Calculated properties

F3KPt (Pm-3m) was studied in r2SCAN meta-GGA (remark: doubtful), where its volume of the unit cell (Z = 1) equals 80.60 Å³.
Within r²SCAN+rVV10, CoMnSe2 (I-42d) is found to have a unit-cell volume (16 atoms) of 361.0 Å³ and a volume per atom of 22.56 Å³.
Within sX-LDA, stannite CdCu2SiTe4 is found to have a unit cell volume of 442.6 Å³, a number of atoms in the cell of 16 and a volume per atom of 27.67 Å³.
ZrTi3Se8 (R-3m) was studied in r²SCAN+rVV10, where its conventional cell volume (hexagonal axes) equals 850.7 Å³, its number of formula units Z equals 3 and its volume per atom equals 23.63 Å³.